We ran r2SCAN+rVV10 on Fm-3m ThO2(111) on Fd-3m Si(111), fit 3 and found that its shortest interfacial contact distance is 1.73 Å.
When F-43m InP(100) on P-31m BaSb2O6(11-20) is calculated with r2SCAN+rVV10 with HSE06 band edges, the valence band offset of InP with respect to BaSb$_{2}$O$_{6}$ is 3.00 eV and the conduction band offset of InP with respect to BaSb$_{2}$O$_{6}$ is -0.485 eV.
We ran r2SCAN+rVV10 on Pm$\bar{3}$m ScAl$_{3}$(110) on top of Pnma Sb$_{2}$Se$_{3}$(100) and found that its shortest interfacial contact distance is 2.64 Å and its dipole-induced potential shift at the interface is -0.92 eV.
When ScRhAgIn (space group F-43m) is calculated with r2SCAN, the ω$_{p}$ is 5.41 eV, the root mean square (RMS) electron velocity on the Fermi surface is 6.01 ×10⁵ m/s and the ρλ is 10.3 ×10⁻¹⁶ Ω m².